{"compound": "orthorhombic strontium magnesium tetrafluoride (SrMgF4)", "space_group": "Cmc2_1, orthorhombic", "method": "DFT-r2SCAN", "maximum Pockels coefficient r_max [pm/V]": 1.92, "maximum electro-optic figure of merit n³r [pm/V]": 5.76, "largest n³r divided by the dielectric constant along the field [pm/V]": 0.37}
{"compound": "orthorhombic Cu3NbTe2S2", "space_group": "Cmm2, orthorhombic", "method": "DFT-r2SCAN", "maximum Pockels coefficient r_max [pm/V]": 1.84, "maximum electro-optic figure of merit n³r [pm/V]": 39.8, "largest n³r divided by the dielectric constant along the field [pm/V]": 4.59}
{"compound": "tetragonal Sr5OS4", "space_group": "I4, tetragonal", "method": "r2SCAN and r2SCAN+rVV10", "maximum Pockels coefficient r_max [pm/V]": 0.83, "maximum electro-optic figure of merit n³r [pm/V]": 7.12, "largest n³r divided by the dielectric constant along the field [pm/V]": 0.57}
{"compound": "tetragonal BaSi2P2", "space_group": "P4_2mc, tetragonal", "method": "DFT-r2SCAN", "maximum Pockels coefficient r_max [pm/V]": 2.99, "maximum electro-optic figure of merit n³r [pm/V]": 82.0, "largest n³r divided by the dielectric constant along the field [pm/V]": 5.59}